First-principles data

With r2SCAN, we obtain for monoclinic Ru2La3Ge4 (space group C2/m, No. 12) a mean interband ε″ (800–2500 nm) of 32.

With r²SCAN+rVV10, we obtain for tetragonal InTlCl2 (space group P4mm, No. 99) a B0 of 23 GPa.

With r²SCAN+rVV10, we obtain for monoclinic GeAsSe (space group C2/m, No. 12) (T = 600 K) a lattice thermal conductivity along the a axis of 0.71 W/m·K, a lattice contribution to the b-axis thermal conductivity of 6.9 W/m·K and a lattice thermal conductivity along [001] of 2.4 W/m·K.

With HSE06, we obtain for monoclinic Cr3MgO9 (space group Cc, No. 9) a max abs(m) in Cr atomic spheres of 0.73 Bohr magnetons.

With r²SCAN + SOC, we obtain for monoclinic ordered Cs0.25Rb0.25K0.5I (space group P2/m, No. 10) an Eg (r2SCAN+SOC) of 4.23 eV.

With r²SCAN+rVV10 with HSE06 band edges, we obtain for a F_{Te} center in tetragonal LiRb5O2Te (space group P4/mmm, No. 123) (remark: further charges may be stable) a number of singly occupied orbitals in the +1 charge state of 0.00 and a number of singly occupied orbitals in the 0 charge state of 1.

Calculations on monoclinic BiCa2F (space group P2_1/c, No. 14) with r²SCAN+rVV10 yield an electron effective mass m* of 0.49 m₀.

Calculations on the 155Gd Mössbauer spectrum of Cs2LaGdO4 (space group P-3m1) with r2SCAN yield a δ(Gd) relative to the SmPd3 source of 0.55 mm/s, a gadolinium nuclear quadrupole coupling e²Qq of 10.80 mm/s, an EFG tensor eigenvalue Vzz for Gd of 24.5 ×10²¹ V/m² and a ηQ(Gd) of 0.00.

With r²SCAN+rVV10, we obtain for orthorhombic UPdKSe3 (space group Cmcm, No. 63) a largest magnetic moment from the spin density integrated over an atomic sphere of 1.65 Bohr magnetons.

Calculations on tetragonal In3Pd12Sb (space group P4/mmm, No. 123) with r2SCAN yield a Pd 4d PDOS at EF (states/eV/Pd atom) of 0.60, an In 5s PDOS at EF (states/eV/In atom) of 0.18, an In 5p PDOS at EF (states/eV/In atom) of 0.17, a Sb 5s PDOS at EF (states/eV/Sb atom) of 0.041 and a Sb 5p PDOS at EF (states/eV/Sb atom) of 0.28.

With r2SCAN, we obtain for hexagonal Ga2CaAs2 (space group P6_3/mmc, No. 194) a formation energy per atom of -0.8 eV per atom.

Calculations on monoclinic Sn3InBa2 (space group Cm, No. 8) with r2SCAN yield a 5s orbital population per Sn atom (occupied states) of 1.5, a Sn 5s-band center vs. EF (occupied states) of -7.31 eV, a 5p orbital population per Sn atom (occupied states) of 3.1 and a Sn 5p-band center vs. EF (occupied states) of -2.27 eV.

With AM05, we obtain for monoclinic La3B2C2N2 (space group C2/m, No. 12) a DOS within ~0.2 eV of EF of 0.225 states/eV per atom.

Calculations on the (110) surface of tetragonal Al3PdCo2 (space group P4/mmm, No. 123) (slab thickness = 5.9 Å) with GAM (remark: doubtful: it includes the strain energy of another functional's geometry) yield a surface energy per unit area of 2.3 J/m2.

With r²SCAN shifted to the HSE06 gap, we obtain for LaAuOSe (space group Cmme) a na(589 nm) of 3.28, a refractive index nb at 589 nm of 3.08 and a n (E ∥ c, λ = 589 nm) of 2.93.

Calculations on orthorhombic Cu2SiTe3 (space group Cmc2_1, No. 36) (temperature: 300) with r²SCAN+rVV10 yield a lattice thermal conductivity along the most conductive direction at 300 K (BTE, r2SCAN) of 7.92 W/m·K, an average LTC at 300 K excluding isotope scattering, from r2SCAN Boltzmann transport calculations of 7.74 W/m·K, a four-phonon scattering rate of heat-carrying phonons normalized to their total rate at 300 K (Boltzmann equation, r2SCAN functional) of 15.6 %, a phonon mean free path at which the normalized cumulative κL reaches 0.5 (BTE with r2SCAN, T = 300 K) of 135.8 nm, a BTE-calculated LTC along the a axis at 300 K using r2SCAN of 7.68 W/m·K and a κph(300 K) parallel to b from the Peierls–Boltzmann equation at the r²SCAN level of 7.12 W/m·K.

Calculations on monoclinic NiNb2Se4S2 (space group C2/m, No. 12) with r²SCAN+rVV10 yield a Re εr at 633 nm wavelength of 10 and an optical dielectric constant (imaginary part, 633 nm) of 9.6.

Calculations on Sr substituting for Ba in BaAg2Sb2 (space group Cmme) (1 in 6) with rMS-RPBEl (remark: doubtful: it includes the strain energy of another functional's geometry) yield a substitutional energy of 0.4 eV.

Calculations on a v_{S} center in monoclinic InAgSeS (space group Cc, No. 9) (under the most favorable growth conditions for the defect) with r²SCAN+rVV10 with HSE06 band edges yield a formation energy at the VBM for charge state +2 of 1.11 eV, a formation energy at the VBM for charge state 0 of 1.46 eV, a formation energy at the VBM for charge state -1 of 2.81 eV and a formation energy at the VBM for charge state -2 of 4.52 eV.

Calculations on tetragonal Ag4Te (space group I4/m, No. 87) with r2SCAN yield a mean atomic volume of 20 A^3/atom.

Calculations on orthorhombic Zn14AuAg (space group Amm2, No. 38) with r2SCAN yield a volume-normalised absorption cross-section of a small spherical particle in water over 400–700 nm of 5.0 μm²/μm³ and a volume-normalised absorption cross-section of a small spherical particle in water over 700–1350 nm of 2.0 μm²/μm³.

Calculations on tetragonal HfGeTe (space group P4/nmm, No. 129) with r2SCAN yield a Drude plasma frequency of 3.65 eV, an RMS Fermi velocity of 7.82 ×10⁵ m/s, an electrical resistivity times electron MFP of 31.0 ×10⁻¹⁶ Ω m², a minimum plasma energy ħω_p of 0.99 eV, a maximum Drude plasma frequency of 4.42 eV and a ρλ product along the best axis of 21.5 ×10⁻¹⁶ Ω m².

With r2SCAN, we obtain for tetragonal Al3AgBa (space group I4mm, No. 107) a calculated VBM–CBM gap of 0.0 eV.

Calculations on orthorhombic In3BAs4 (space group Pmm2, No. 25) with MACE-MPA-0 (machine-learned potential) yield a lowest optical phonon frequency at Γ (imaginary shown as negative) of 47.81 cm⁻¹.

Calculations on p-type conduction in tetragonal ordered BeGe0.5Si0.5N2 (space group I-4, No. 82) with HSE06 + SOC yield a thermoelectric power at 300 K and a carrier density of 1e+18 cm⁻³ of 620 uV/K, a thermoelectric power at 300 K and a carrier density of 1e+19 cm⁻³ of 423 uV/K, a thermoelectric power at 300 K and a carrier density of 1e+20 cm⁻³ of 236 uV/K and a thermoelectric power at 300 K and a carrier density of 1e+21 cm⁻³ of 98 uV/K.

Calculations on KAg5F6 (space group C2/m) with r2SCAN yield a mean Bader atomic volume of potassium of 16.8 Å3, a mean Bader atomic volume of silver of 18.2 Å3 and a mean Bader atomic volume of fluorine of 12.6 Å3.

Calculations on a hexagonal Ru(10-10)/tetragonal SnF4(001) stack with r²SCAN+rVV10 (remark: this method failed a lab check: work of separation) yield a W_sep of 0.781 J/m2.

Calculations on orthorhombic NiV3P2 (space group Pmc2_1, No. 26) with r2SCAN yield an EFG tensor eigenvalue Vzz for Ni of 2.13 ×10²¹ V/m², a ηQ(Ni) of 0.15, a magnitude of the Ni quadrupole coupling constant of 8.35 MHz and a highest nuclear quadrupole resonance frequency of nickel of 4.19 MHz.

Calculations on orthorhombic AgNb4 (space group Fmmm, No. 69) with r2SCAN yield a calculated VBM–CBM gap of 0.0 eV.

Calculations on a S_{N} center in orthorhombic VBa2N3 (space group Cmce, No. 64) (8f site, fractional coordinates 0, 0.1, 0.37) with HSE06 (remark: further charges may be stable) yield a donor level (+/0) above Ev of 1.85 eV and a donor level (+/0) below Ec of 0.56 eV.

With r2SCAN, we obtain for Y3Ir7Ga2 (space group R-3m) a calculated band gap in the presence of spin-orbit coupling of 0.00 eV.

With r²SCAN+rVV10, we obtain for hexagonal BiCuCa (space group P6_3/mmc, No. 194) an electronic density of states at the Fermi level N(EF) of 0.031 per eV per atom.